ScHfAu4 (P4/mmm) by r2SCAN → energy above the convex hull 8 meV/atom, cohesive energy (E_coh) 4.77 eV/atom, electronic DOS g(EF) 0.22 per eV per atom, Sommerfeld constant without mass enhancement 3.06 mJ/(mol K²), crystallographic density Dx 15.29 g/cm3, heat of formation with spin-orbit effects included -0.788 eV/atom
MgPt2Ni (C2/m) by PBEsol+DMFT → Sommerfeld parameter γ 16.404 mJ/(mol K²)
Ta3Ru (Fm-3m) by PBEsol+DMFT → Sommerfeld parameter γ 5.496 mJ/(mol K²)
Rh2ZnPtBi8 (I4/mmm) by PBEsol+DMFT → Sommerfeld parameter γ 11.59 mJ/(mol K²)
Ti4PbC2Se (P-6m2) by PBEsol+DMFT → Sommerfeld parameter γ 10.384 mJ/(mol K²)
NiCN2 (P6_3/mmc) by r2SCAN → S_vib at 50 K 2.0 J/(mol K), S_vib at 100 K 11.6 J/(mol K), S_vib at 200 K 38.0 J/(mol K), S_vib at 298 K 61.6 J/(mol K), S_vib at 600 K 114.0 J/(mol K), S_vib at 1000 K 158.8 J/(mol K)
Ti6WGa5 (C2/m) by r2SCAN → energy above the convex hull 42 meV/atom, cohesive energy (E_coh) 4.63 eV/atom, electronic DOS g(EF) 0.74 per eV per atom, Sommerfeld constant without mass enhancement 20.8 mJ/(mol K²), crystallographic density Dx 7.29 g/cm3, heat of formation with spin-orbit effects included -0.433 eV/atom
Pd2Au5Al (Pbam) by r2SCAN → energy above the convex hull 39 meV/atom, cohesive energy (E_coh) 3.89 eV/atom, electronic DOS g(EF) 0.26 per eV per atom, Sommerfeld constant without mass enhancement 4.96 mJ/(mol K²), crystallographic density Dx 15.44 g/cm3, heat of formation with spin-orbit effects included -0.285 eV/atom